Q: What does r2SCAN give for Ga$_5$N$_2$Sb$_3$ (Imm2) (remark: without LO-TO splitting)?
A: The top zone-centre optical mode is 616 1/cm.

Q: What does r2SCAN+rVV10 give for YScC (P3m1)?
A: The first-neighbor distance r(Sc–C) is 2.31 Å and the first-neighbor distance r(Y–C) is 2.45 Å.

Q: What does r2SCAN give for Mg3Hf5 (Pmm2)?
A: The volume-normalised absorption cross-section of a small spherical particle in water over 400–700 nm is 15 μm²/μm³ and the volume-normalised absorption cross-section of a small spherical particle in water over 700–1350 nm is 4.2 μm²/μm³.

Q: What does r2SCAN+rVV10 give for KAgGaAlO$_4$ (P2$_1$)?
A: The CB to CB+1 separation ΔE at the CBM k-point is 3.52 eV, the minimum splitting between the top two valence bands near the VBM is 0.01 eV, the m$_h$* along the lightest direction is 3.37 m0, the hole effective mass in the heaviest direction is 19.17 m0, the magnitude of the exchange splitting of the valence band edge is 0.00 eV and the energy separation to the next band at the valence band maximum is 0.12 eV.

Task: estimate the r2SCAN with HSE06 band edges result for Nd vacancy in Nd2Ti2O5S2 (I4/mmm) (remark: further charges may be stable; 4f levels left out).
Answer: trap level E$_t$ − E$_v$ (+/3−) 0.85 eV and trap depth E$_c$ − E$_t$ (+/3−) 1.18 eV

Q: What does G₀W₀@r2SCAN give for Cu3SiO4 (I-42m)?
A: The CBM exchange splitting ΔE$_{ex}$ (G₀W₀/r²SCAN) is 0.00 eV and the valence band edge spin splitting (G0W0 on r2SCAN) is 0.00 eV.

Q: What does PBEsol give for VCu8 (I4/mmm) (remark: not the ground state)?
A: The S-wave velocity of the polycrystalline material is 2.320 km s⁻¹ and the Debye temperature Θ$_D$ from the average sound velocity is 343.1 K.

Task: estimate the HSE06 result for a neutral Y-on-Po antisite in YPo (Fm-3m) (32-atom cell).
Answer: DOS within ~0.4 eV of E$_F$ 0.604 states/eV per atom

Q: What does HSE06 give for Zn3N2 (P63/mmc)?
A: The net spin moment is 0.00 μB/atom.

Task: estimate the r2SCAN+U result for SrNiCo$_2$F$_8$ (P2/m).
Answer: net spin moment 0.00 μB/atom

Task: estimate the r2SCAN+rVV10 result for InGaSnGe$_2$Te (Pmma).
Answer: compression modulus 51 GPa

Q: What does HSE06 give for KNaLiNiO$_2$ (I-4m2)?
A: The mean atomic volume is 14.9 Å³/atom.

Q: What does HSE06 give for Y3AsOS2 (C2/m) (on the lattice of La3AsOS2)?
A: The computed minimum vertical band gap is 0.980 eV.

Task: estimate the r2SCAN shifted to the HSE06 gap with spin–orbit coupling result for K$_3$IF$_8$ (I4/mmm).
Answer: static refractive index n(0) 1.62, ion-clamped dielectric constant 2.62, optical constant n at 589 nm 1.65, static electronic birefringence 0.001, birefringence Δn at 589 nm 0.001 and constringence 25

Q: What does r2SCAN shifted to the HSE06 gap give for Cu$_4$FeGe$_2$S$_7$ (C2)?
A: The static refractive index n(0) is 2.92, the ion-clamped dielectric constant is 8.55, the optical constant n at 589 nm is 3.88, the static electronic birefringence is 0.066, the birefringence Δn at 589 nm is 0.310 and the threshold energy for direct absorption of 1 per micrometer is 1.92 eV.

Task: estimate the HSE06 result for HfRuGe (Ima2) (remark: doubtful: it includes the strain energy of another functional's geometry).
Answer: enthalpy of formation -0.92 eV per atom

Task: estimate the r2SCAN+rVV10 result for BiAsS$_3$ (Pnma).
Answer: hole effective mass along [001] 0.95 m0, effective hole mass parallel to b 1.0 m0 and hole effective mass along a 1.2 m0

Q: What does r2SCAN give for a (1 0 0) slab of Ca$_2$Fe$_2$Si$_2$C (C2/m) (outermost layer a half-occupied layer of Ca, subsurface C and, on the other side, outermost layer a half-occupied layer of Ca, subsurface Si)?
A: The mean surface energy γ is 1.55 J/m2 and the average tensile surface stress (τ$_{11}$ + τ$_{22}$)/2 is 0.4 N/m.

Q: What does r2SCAN give for Pr$_4$O$_4$Se$_3$ (Amm2) (remark: 4f levels left out)?
A: The energy above hull (E$_{hull}$) is 0.0 meV/atom and the density ρ is 6.32 g/cc.
Experimentally, Pr4O4Se3 (phase not stated) has a density of 6.48 g/cm³ (X-ray density).

Task: estimate the r2SCAN result for YMoN$_3$ (C2/c).
Answer: compression modulus 60 GPa

Task: estimate the r2SCAN+U result for pyrophanite (MnTiO3) (R-3) (at 300 K).
Answer: upper cut-off frequency enclosing 50% of the integrated spectral thermal conductivity κ(ω) for 100 nm grains 101 1/cm and upper cut-off frequency enclosing 90% of the integrated spectral thermal conductivity κ(ω) for 100 nm grains 267 1/cm

Task: estimate the r2SCAN result for Y2PtGa (P4/mmm).
Answer: real part of the dielectric constant at a wavelength of 633 nm -7.5 and imaginary relative permittivity (2nk) at 633 nm 15

Q: What does r2SCAN give for SrPdCu (Imma)?
A: The r2SCAN resistivity of a square wire of width 8 nm at 300 K, including any spin-orbit correction is 38.3 μΩ-cm, the Drude relaxation time at 300 K (r2SCAN, with any spin-orbit correction) is 26.0 fs, the Ziman resistivity ρ$_e$-ph at T = 77 K (r²SCAN plus SOC correction, if any) is 2.73 μΩ-cm, the r2SCAN plasma energy including any spin-orbit correction is 3.69 eV, the d ln ρ$_e$-ph/dT at T = 300 K (r2SCAN, SOC-corrected where applicable) is 0.347 % per K and the electrical resistivity anisotropy ratio (max/min) is 1.16.

Task: estimate the r2SCAN+rVV10 result for Ba$_3$Nb$_2$O$_8$(0001) on InSe(0001) [P-6m2].
Answer: work per unit area to separate the interface into two free surfaces 0.216 J/m2, d$_{min}$ (film–substrate) 3.49 Å and interface dipole (ID) -0.405 eV

Task: estimate the r2SCAN result for boron hopping between interstitial positions in rutile SnO$_2$ (+3 charge state) (remark: this method missed its lab check).
Answer: migration energy along the [0 0 1] direction 0.98 eV

Q: What does r2SCAN give for YAu$_8$In$_2$ (C2/m)?
A: The number of electrons in occupied 5p states per In atom is 2.4 and the In 5p-band center vs. E$_F$ (occupied states) is -3.87 eV.

Q: What does SevenNet-0 (machine-learned potential) give for LaHg3Si (Fmm2) (remark: doubtful: it relaxed to a cell whose proportions differ from the given one's by over 8%)?
A: The mean atomic volume is 25.9 Å³/atom.

Task: estimate the r2SCAN result for LiScO$_2$ (R-3m).
Answer: density ρ 3.44 g/cc and cohesive energy per atom 6.03 eV per atom

Q: What does r2SCAN give for ZrMn$_5$Al (Pnma)?
A: The principal component of the electric field gradient at the zirconium site is -3.79 ×10²¹ V/m², the EFG asymmetry parameter η at the Zr site is 0.50, the magnitude of C$_Q$(Zr) is 16.1 MHz, the highest nuclear quadrupole resonance frequency of zirconium is 4.63 MHz, the principal component of the electric field gradient at the aluminum site is 0.97 ×10²¹ V/m² and the EFG asymmetry parameter η at the Al site is 0.59.

Q: What does HSE06 give for a (1 0 0) slab of V$_8$Mo (I4/mmm) (film thickness 8.9 Å) (remark: doubtful: it includes the strain energy of another functional's geometry)?
A: The specific surface energy is 2.66 J/m2.

Task: estimate the r2SCAN result for Y2Zn15Ga2 (R-3m).
Answer: volume-normalised absorption cross-section of a small spherical particle in water over 400–700 nm 7.7 μm²/μm³ and volume-normalised absorption cross-section of a small spherical particle in water over 700–1350 nm 3.6 μm²/μm³

Q: What does r2SCAN give for Mg$_2$GaSbO$_6$ (R3)?
A: The enthalpy of formation is -2.29 eV per atom.